DFT results

compound, space group, method, result, expt.
zinc-blende gallium arsenide, -, r2SCAN+rVV10, bulk modulus 75 GPa, "bulk modulus 75.5 GPa (300 K, adiabatic)"
L10 VIr, P4/mmm, r²SCAN, Curie Weiss temperature -45 K, -
CaGa2Se2Te2, Cccm, PBEsol, electron effective mass 0.31 m_e, -
Cd2Zn3Te5, R3m, r²SCAN, formation energy -0.54 eV/atom, -
Pd4La2As3P, "P-4m2, no. 115", r²SCAN, states at the Fermi level per eV per atom of its element (La 5d) 0.26; states at the Fermi level per eV per atom of its element (La 4f) 0.079; states at the Fermi level per eV per atom of its element (Pd 4d) 0.23; states at the Fermi level per eV per atom of its element (As 4s) 0.022; states at the Fermi level per eV per atom of its element (As 4p) 0.31; states at the Fermi level per eV per atom of its element (P 3p) 0.21, -
NbAu2, P6/mmm, rVV10, formation energy -0.11 eV/atom, -
I4/mmm Hf3Te2(001) on Pnma TiB(001), -, r2SCAN+rVV10, work of separation 1.25 J/m²; shortest distance across 2.59 Å; contact potential 0.369 eV, -
RuNi3Ca2As4, "P-4m2, no. 115", r²SCAN, field gradient Vzz (Ca) -0.29 ×10²¹ V/m²; field gradient's asymmetry (Ca) 0.59; quadrupole coupling size (Ca) 0.282 MHz; highest NQR line (Ca) 0.058 MHz; field gradient Vzz (Ru) -3.92 ×10²¹ V/m²; field gradient's asymmetry (Ru) 0.00, -